Computed values

## NaAgYInI6 [R3, no. 146]
DFT-PBEsol results
softest optical mode frequency at q = 0 (negative if unstable): 27.21 1/cm

## La2PtSi3 [Imm2, no. 44]
DFT-PBEsol results
softest optical mode frequency at q = 0 (negative if unstable): 79.76 1/cm

## Hg2Zn4SeTe5 [P3m1, no. 156]
DFT (r2SCAN) results
softest optical mode frequency at q = 0 (negative if unstable): 16.04 1/cm

## MgZnSn2Sb4 [I-4], at 4.5 GPa
DFT-PBEsol results
softest optical mode frequency at q = 0 (negative if unstable): 12.44 1/cm

## Ca3MgTe4O16 [C2, no. 5]
MACE-MPA-0 (machine-learned potential) results
softest optical mode frequency at q = 0 (negative if unstable): 92.61 1/cm

## W4Ru [I4/m, no. 87]
DFT-PBEsol results
softest optical mode frequency at q = 0 (negative if unstable): 123.1 1/cm

## CdMgAsO4F [C2/c]
DFT (r2SCAN) results
softest optical mode frequency at q = 0 (negative if unstable): 11.22 1/cm
average electronic part of the relative permittivity: 3.166
isotropically averaged refractive index n(λ → ∞): 1.779

## VPd2Au [P4/mmm]
SevenNet-0 (machine-learned potential) results
softest optical mode frequency at q = 0 (negative if unstable): 73.55 1/cm

## Rh2B [Pnnm, no. 58]
PET-OMat-S (machine-learned potential) results
softest optical mode frequency at q = 0 (negative if unstable): 88.72 1/cm

## MnNi3Ga2 [P-3m1, no. 164]
DFT-PBEsol results
softest optical mode frequency at q = 0 (negative if unstable): 97.44 1/cm

## CaSiF6 [Fm-3m]
DFT (LDA) results
softest optical mode frequency at q = 0 (negative if unstable): -32.98 1/cm
average electronic part of the relative permittivity: 1.887
isotropically averaged refractive index n(λ → ∞): 1.373
birefringence n_∥ − n_⊥ relative to the optic axis: 0.000

## BaAuF5 [P-1, no. 2]
DFT-PBEsol results
softest optical mode frequency at q = 0 (negative if unstable): -46.34 1/cm
average electronic part of the relative permittivity: 2.374
isotropically averaged refractive index n(λ → ∞): 1.541

## CuV3O8 [C2/m, no. 12]
SevenNet-l3i5 (machine-learned potential) results
softest optical mode frequency at q = 0 (negative if unstable): -367.8 1/cm

## NaAgCdGeSe4 [I-4, no. 82]
DFT-PBEsol results
softest optical mode frequency at q = 0 (negative if unstable): 19.72 1/cm

## Zr6Ta3Ir2Rh [Cmmm, no. 65], +1.5% equibiaxial strain in (100)
PET-OMAD-S (machine-learned potential) results
softest optical mode frequency at q = 0 (negative if unstable): 47.75 1/cm

## Zn2GeO4 [Cmmm, no. 65]
hybrid DFT (HSE06) results
softest optical mode frequency at q = 0 (negative if unstable): 86.76 1/cm

## InNbO4 [F-43m, no. 216]
DFT-PBEsol results
softest optical mode frequency at q = 0 (negative if unstable): 21.50 1/cm
average electronic part of the relative permittivity: 2.415
isotropically averaged refractive index n(λ → ∞): 1.554
birefringence n_∥ − n_⊥ relative to the optic axis: 0.000

## LuScB2O6 [R-3, no. 148]
PET-OMat-S (machine-learned potential) results
softest optical mode frequency at q = 0 (negative if unstable): 136.0 1/cm

## In4AsPSb2 [Cm, no. 8]
DFT (r2SCAN) results
softest optical mode frequency at q = 0 (negative if unstable): 36.41 1/cm

## SnSi3Ge4 [Pm, no. 6]
GFN1-xTB (tight binding) results
softest optical mode frequency at q = 0 (negative if unstable): 48.99 1/cm

## Rb2HgGeSe4 [I-42m], -1% biaxial strain in the (100) plane
DFT (r2SCAN) results
softest optical mode frequency at q = 0 (negative if unstable): 33.12 1/cm
average electronic part of the relative permittivity: 5.303
isotropically averaged refractive index n(λ → ∞): 2.303

## TaVPt6 [Cmmm, no. 65], +0.8% equibiaxial strain in (001)
DFT (r2SCAN) results
softest optical mode frequency at q = 0 (negative if unstable): 54.77 1/cm

## TaRhPdAg [Pmmm, no. 47]
DFT-PBEsol results
softest optical mode frequency at q = 0 (negative if unstable): 91.89 1/cm

## LaPtI [P-3m1], +0.75% biaxial strain in the (0001) plane
HSE06+D3 results
softest optical mode frequency at q = 0 (negative if unstable): 41.92 1/cm